* U3O6S2 in #38: r2SCAN+U magnetic moment 0.00 μB/formula unit
* RhSi4O10 in P4/ncc: r2SCAN+rVV10 (remark: another spin order may be lower) magnetic moment 3.0 μB/formula unit
* Sc2Mg2Ag in I4/mmm: r²SCAN magnetic moment 0.00 μB/formula unit
* Mg2IrH5 in P4/nmm: HSEsol magnetic moment 0.00 μB/formula unit
* La2ZnTiO6 in P21/c: r2SCAN+rVV10 magnetic moment 0.00 μB/formula unit
* PrCoGe3 in I4mm: PBEsol+SOC (remark: other calculations of this phase find no net moment) magnetic moment 2.02 μB/formula unit
* Cs3Fe8As8 in #123: r²SCAN magnetic moment 0.00 μB/formula unit
* Mn5FeO12 in #12: r2SCAN+U+rVV10 magnetic moment 17.00 μB/formula unit
* Zr5C4O in #166: r²SCAN magnetic moment 0.00 μB/formula unit
* ScCrV2O6 in P1: r2SCAN+U magnetic moment 0.00 μB/formula unit
* BiCuF6 in Fm-3m: r2SCAN+U magnetic moment 0.00 μB/formula unit
* LuCu6Ta7O22 in R-3: r2SCAN+U magnetic moment 0.00 μB/formula unit
* Ca2Gd2O5 in P-3: r²SCAN magnetic moment 0.00 μB/formula unit
* Li3AgCr2F12 in #147: PBE+U (remark: another spin order may be lower) magnetic moment 4.00 μB/formula unit
* La4FeCuO8 in #65: GGA-PBEsol (remark: another spin order may be lower) magnetic moment 3.03 μB/formula unit
* CaRhH7 in #8: r²SCAN magnetic moment 0.00 μB/formula unit
* Li4Fe3GaO8 in R-3m: r2SCAN+U magnetic moment 0.00 μB/formula unit
* Ga4SnS4 in #205: HSEsol magnetic moment 0.00 μB/formula unit
* Al3F11 in #15: r²SCAN magnetic moment 0.00 μB/formula unit
* Hf2IrH2 in I4/mmm: r²SCAN (remark: the magnetic order is undecided) magnetic moment 0.00 μB/formula unit
* Hf3Zr9O4 in R32: r²SCAN magnetic moment 0.00 μB/formula unit
* SmNi2Ge2 in #139: r²SCAN (remark: 4f moments left out) magnetic moment 0.00 μB/formula unit
* LaMoO4 in C2/c: GGA-PBEsol (remark: other calculations of this phase find no net moment) magnetic moment 0.97 μB/formula unit
* Ag2CoCl6 in P-1: r2SCAN+U (remark: the magnetic order is undecided) magnetic moment 5.00 μB/formula unit